Computed values

- CsNiBr$_3$ in P6$_3$/mmc, No. 194: r²SCAN+U+rVV10 nearest neighbours (Ni–Br) 2.57 Å, nearest neighbours (Cs–Br) 3.73 Å
- Sr$_2$MnHfO$_6$ in C2/m, No. 12, at 300 K: r²SCAN+U lattice thermal conductivity (a) 4.5 W/(m K), lattice thermal conductivity (b) 4.4 W/(m K), lattice thermal conductivity (c) 4.9 W/(m K)
- Cs$_2$GeI$_2$Cl$_4$ in I4/mmm, No. 139: r²SCAN+rVV10 shifted to the HSE06 gap refractive index at long wavelengths 1.99, electronic permittivity 3.96, refractive index at 589 nm 2.25, birefringence at long wavelengths 0.185, birefringence at 589 nm 0.292, onset of direct absorption at 1 per μm 2.07 eV
- K$_3$NaW$_2$O$_8$ in C2/c, No. 15, electrons: r²SCAN + spin-orbit coupling (remark: The electrons are so heavy that they may hop rather than move in bands, which the calculation assumes) Seebeck coefficient at 900 K (doping 1e+18 per cm³) -801 μV/K, Seebeck coefficient at 900 K (doping 1e+19 per cm³) -603 μV/K, Seebeck coefficient at 900 K (doping 1e+20 per cm³) -405 μV/K, Seebeck coefficient at 900 K (doping 1e+21 per cm³) -213 μV/K
- Rh$_4$Zn$_2$InSn in P4/mmm, No. 123: DFT-r2SCAN resistivity times mean free path along worst axis 21.6 ×10⁻¹⁶ Ω m²
- Hf$_4$Ni in I4/mmm, No. 139: PBEsol+DMFT largest lasting moment of a d shell in the paramagnet 0.106 μB, largest instantaneous moment of a d shell 1.041 μB, mass enhancement of the quasiparticles 1.064
- KUCl$_4$ in C2/c, No. 15: r²SCAN+U sizes of spin moments (with spin-orbit coupling, U) 2.51 μB, net spin moment (with spin-orbit coupling) 2.91 μB per formula unit
- CuTi$_2$O$_2$(PO$_4$)$_2$ in P2$_1$/c, No. 14, at 300 K: DFT-r2SCAN frequency below which heat is carried in 100 nm grains (50%) 87 cm-1, frequency below which heat is carried in 100 nm grains (90%) 320 cm-1
- B$_6$P$_5$Sb in Cm, No. 8: GFN1-xTB (tight binding) hole mass (harmonic mean over directions) 0.233 m_e
- Al5As3S3 in Pmm2, As on Al's site, site 1a at 0 0 0, in the growth that favours it most: r²SCAN with HSE06 band edges (remark: further charges may be stable) formation energy with Fermi level at valence band top (charge +2) 0.06 eV, formation energy with Fermi level at valence band top (charge +1) 0.53 eV, formation energy with Fermi level at valence band top (charge 0) 1.57 eV
- Sc3Ni3Si in C2/m: DFT-r2SCAN nearest neighbours (Ni–Si) 2.25 Å, nearest neighbours (Ni–Ni) 2.36 Å, nearest neighbours (Sc–Ni) 2.68 Å, nearest neighbours (Sc–Si) 2.70 Å
- P21/m Bi2In4S9(001) on P-3m1 BaMg2P2(0001): r²SCAN+rVV10 work of separation 0.87 J/m², shortest distance across 2.52 Å, interface dipole 0.15 eV
- NiRuF$_6$ in R$\bar{3}$, No. 148: r²SCAN+U mean Bader basin volume (Ni) 8.6 Å³, mean Bader basin volume (Ru) 10.4 Å³, mean Bader basin volume (F) 12.9 Å³
- RbMgBO$_3$ in P2$_1$3, No. 198, electrons: HSE06 + spin-orbit coupling Seebeck coefficient at 600 K (doping 1e+18 per cm³) -494 μV/K, Seebeck coefficient at 600 K (doping 1e+19 per cm³) -299 μV/K, Seebeck coefficient at 600 K (doping 1e+20 per cm³) -125 μV/K
- Pb$_4$SSe$_2$Te in R3m, No. 160: DFT-r2SCAN density 7.934 g/cm³, mean distance to the nearest neighbour 3.071 Å, lattice constant a 4.395 Å, lattice constant c 43.02 Å, mean distance from the Pb site to its first shell of neighbours 3.093 Å
- MgBeSi$_2$As$_4$ in I$\bar{4}$, No. 82: G0W0 with spin-orbit coupling calculated band gap 2.0 eV
- Tl2Ni2O5 in P4/mmm: r²SCAN+U formation energy -0.8 eV/atom
- FeP$_3$O$_{11}$ in C2/c, No. 15: r²SCAN+U shifted to the HSE06 gap onset of direct absorption at 1 per μm 4.05 eV, calculated onset above band gap 0.01 eV, onset of direct absorption at 10 per μm 4.87 eV, direct absorption at 589 nm 0.00 per μm, efficiency of an ideal solar cell 0.5 μm thick by direct absorption 0.0 %
- AgReBr6 in R-3: r²SCAN+rVV10 calculated band gap with spin-orbit coupling 0.00 eV
- Ba$_2$GdInSe$_5$ in Cmc2$_1$, No. 36: r²SCAN+rVV10 field gradient Vzz (Gd) 3.42 ×10²¹ V/m², field gradient's asymmetry (Gd) 0.76, quadrupole coupling size (Gd) 105 MHz, highest NQR line (Gd) 57.4 MHz, field gradient Vzz (In) 9.84 ×10²¹ V/m², field gradient's asymmetry (In) 0.86
- C16H12MnN2O4 in P-1, (112) surface, ending in H (out of CH) over O (out of OH2), N, half a plane of C, H, 2 H (out of OH2), C (out of CH) and C, from the bulk band edges: DFT-HSE06 surface electron affinity 3.5 eV
- FeGaF6 in R-3, at 300 K: r²SCAN+U median free path (heat carriers) 19 nm, median speed (heat carriers) 3.2 km/s, median lifetime (heat carriers) 5.7 ps
- WNiP2 in P63/mmc, (10-14) surface, ending in P over P and W2Ni2: DFT-r2SCAN tensile surface stress averaged over directions 4.1 N/m
- Ga$_2$Al$_2$N$_3$P in P3m1, No. 156, on the lattice of In2Al2N3P: DFT (LDA) density of states within about 0.2 eV of the Fermi level 0.111 states/eV per atom